{"formula": "Ca2 N3 Sb1", "sg": "C2/c, monoclinic", "xc": "GW (G₀W₀@HSE06)", "calculated band-gap energy [eV]": 2.83}
{"formula": "Ca4 Cl1 P1 Te2", "sg": "I4/mmm, tetragonal", "xc": "HSE06", "calculated band-gap energy [eV]": 2.54}